First-principles data

compound, symmetry, theory, result
MgPd7Au4, P-1, r2SCAN, cell volume V (Z = 1) 190.2 Å³
Si5GeN8, Cc, PET-MAD-S 1.6 (machine-learned potential), volume of the conventional unit cell 599.7 Å³; number of formula units Z 4
Pb4SSe3, Pmm2, rev-vdW-DF2, cell volume V 229.2 Å³; number of atoms in the cell 8
SbSe2, P-1, r2SCAN+D3(BJ), unit cell volume (Z = 2) 169.5 Å³
NiGeOS, P4/nmm, rev-vdW-DF2, volume of the unit cell (Z = 2) 138.2 Å³
LiCd2GaSe3S, P1, PBEsol, cell volume 396.1 Å³; number of atoms in the cell 16
CaMgV2O7, C2, r2SCAN, unit-cell volume (22 atoms) 290.1 Å³; volume per atom 13.19 Å³
Pb6Sb2O13, Imm2, r2SCAN, unit-cell volume (42 atoms) 627.1 Å³
Mg4Pd2GaAl, P-6m2, PBEsol, cell volume V 142.2 Å³; number of formula units Z 1
NaCaVF5, C2/m, r2SCAN+U, unit cell volume 447.7 Å³; number of formula units Z 4; volume per atom 13.99 Å³
TaCo2Ni, P4/mmm, PET-OMat-S (machine-learned potential), cell volume (Z = 1) 48.46 Å³
Ti6PtBi, Pm-3, r2SCAN, unit cell volume (Z = 1) 136.6 Å³
CsLa2CuSe4, Cmcm, r2SCAN+rVV10, unit-cell volume 960.3 Å³; number of atoms in the cell 32
V2Fe3Al, P4/mmm, r2SCAN, volume of the conventional unit cell 70.56 Å³; number of atoms in the cell 6
ZrPtZn, Cmcm, r2SCAN, cell volume V (Z = 4) 208.6 Å³
YbOCl, Pmmn, r2SCAN+rVV10, unit cell volume (Z = 2) 124.0 Å³; volume per atom 20.67 Å³
ScZr2NiAu2Al3, Amm2, r2SCAN, unit-cell volume 317.0 Å³; number of formula units Z 2
AgAlGe2P4, I-42m, HSE06+D3, volume of the unit cell (16 atoms) 318.6 Å³
CsCo3In4, R-3m, r2SCAN+rVV10, "conventional cell volume (hexagonal axes, Z = 6) 1127 Å³"
Ta6PdRhPt4, I4/mmm, MS0, conventional cell volume (Z = 2) 375.0 Å³
YGaAl3N5, Imm2, PET-OMat-S (machine-learned potential), unit-cell volume 244.2 Å³; number of formula units Z 2
ScAgGa, Immm, r2SCAN, cell volume V 221.1 Å³; number of atoms in the cell 12
KLiS, P4/nmm, SCAN, unit-cell volume (6 atoms) 128.4 Å³
Ca2Sb2O7, C2/m, HSE06, cell volume V (22 atoms) 355.5 Å³
ZrTiN2, P4/mmm, PBE, unit cell volume 44.01 Å³; number of atoms in the cell 4; volume per atom 11.00 Å³
Cd2HgSe3, Imm2, MACE-MPA-0 (machine-learned potential), unit cell volume (Z = 2) 366.8 Å³
WZnAl2, I4/mmm, MS-PBEl, unit cell volume 117.4 Å³; number of atoms in the cell 8
Al6P3AsSb2, P3m1, PBEsol, unit cell volume (12 atoms) 282.5 Å³
Mg4Ga15Al, P4/mmm, r2SCAN, cell volume 353.8 Å³; number of atoms in the cell 20
GeCl2F, I4/mmm, HSE06, unit cell volume (16 atoms) 390.2 Å³
PtAgCu4, Pm, EAM (force field), unit-cell volume (6 atoms) 78.46 Å³
Ho3Pd7Si4, C2/m, r2SCAN, conventional cell volume (Z = 2) 470.4 Å³; volume per atom 16.80 Å³